r2SCAN+rVV10 gives Bi1 Ga1 In2 Se6 [C2/c] an electron density of states mass of 0.83 m_e, an effective density of conduction states at 300 K of 1.9e+19 per cm³, a distance to the next conduction band of 0.23 eV, a hole mass of 1.6 m_e, a hole density of states mass of 3.3 m_e and an effective density of valence states at 300 K of 1.5e+20 per cm³.
HSE06 with spin–orbit coupling predicts that electrons in the conduction band of Lu1 Te2 Tl1 [R-3m] has a Seebeck coefficient at 300 K (doping 1e+18 per cm³) of -582 μV/K, a Seebeck coefficient at 300 K (doping 1e+19 per cm³) of -385 μV/K, a Seebeck coefficient at 300 K (doping 1e+20 per cm³) of -196 μV/K and a Seebeck coefficient at 300 K (doping 1e+21 per cm³) of -51 μV/K.
r2SCAN with HSE06 band edges predicts that an Y_{i} center in O4 V1 Y1 [Cmcm] (remark: further charges may be stable) has a transition level above valence band (+3/+2) of 3.17 eV, a transition level below conduction band (+3/+2) of 1.70 eV, a transition level above valence band (+2/+1) of 3.59 eV and a transition level below conduction band (+2/+1) of 1.29 eV.
DFT (LDA) predicts that an Ir3 Zn7(100) slab [C2/m] (t_film = 13.3 Å) has a density of states within about 0.2 eV of the Fermi level of 0.328 states/eV per atom.
r2SCAN+rVV10 predicts that Rh3V2O10 [P42/mnm] has a volume of 10 Å³/atom.
r2SCAN with spin–orbit coupling gives Ag2 S3 Si1 [Cmc2_1] a undoped Seebeck coefficient (a, 900 K) of -120 μV/K, a undoped Seebeck coefficient (b, 900 K) of -772 μV/K and a undoped Seebeck coefficient (c, 900 K) of -824 μV/K.
DFT-r2SCAN gives C1 N1 O2 Sc4 [I4/mmm] a plasma frequency of 4.26 eV, a rms Fermi velocity of 6.62 ×10⁵ m/s, a resistivity times mean free path of 18.0 ×10⁻¹⁶ Ω m², a lowest plasma frequency of 4.20 eV, a highest plasma frequency of 4.28 eV and a resistivity times mean free path along best axis of 17.2 ×10⁻¹⁶ Ω m².
DFT-r2SCAN predicts that a Ga2 P1 Sb1(101) slab [I-42d] (outermost layer Sb, subsurface Ga and, on the other side, outermost layer Ga, subsurface P) has a mean surface energy of 1.01 J/m² and a mean tensile surface stress averaged over directions of 1.3 N/m.
mBJ+SOC gives At2 Mg1 [P-3m1] a computed smallest direct gap of 2.554 eV.
DFT-r2SCAN predicts that LiMnUS4 [Imma] has a states at Fermi level with spin-orbit coupling of 0.26 per eV per atom.
DFT-r2SCAN gives Ag3 Al2 Ga1 [P2_1/m] a plasma frequency of 5.52 eV, a rms Fermi velocity of 8.64 ×10⁵ m/s, a resistivity times mean free path of 15.0 ×10⁻¹⁶ Ω m², a lowest plasma frequency of 5.01 eV, a highest plasma frequency of 6.15 eV and a resistivity times mean free path along best axis of 12.3 ×10⁻¹⁶ Ω m².
DFT-r2SCAN predicts that Mn1 Rb2 Se2 [Ibam] (remark: not the ground state) has a largest spin moment on one atom of 4.442 μB.
DFT-r2SCAN gives LaTaON2 [Fmmm] a mean electronic permittivity of 10.07.
DFT-r2SCAN predicts that In2Ga2Sb3As [P3m1] (+3% biaxial strain in the (0001) plane, other dimensions held) has a lowest optical phonon at the zone centre (negative if imaginary) of 32.42 cm⁻¹.
HSE06 with spin–orbit coupling gives electrons in Pd2Sb [Cmc21] a Seebeck coefficient at 900 K (doping 1e+18 per cm³) of 4 μV/K, a Seebeck coefficient at 900 K (doping 1e+19 per cm³) of 4 μV/K, a Seebeck coefficient at 900 K (doping 1e+20 per cm³) of 4 μV/K and a Seebeck coefficient at 900 K (doping 1e+21 per cm³) of 2 μV/K.
r2SCAN+rVV10 gives Cr1 O6 Pb3 [Cmc2_1] an electrons per atom (filled shells, Pb 6s) of 1.8, a band centre from the valence band top (filled shells, Pb 6s) of -5.63 eV, an electrons per atom (filled shells, Pb 6p) of 1.0, a band centre from the valence band top (filled shells, Pb 6p) of -2.93 eV, an electrons per atom (filled shells, Cr 3d) of 3.9 and a band centre from the valence band top (filled shells, Cr 3d) of -4.91 eV.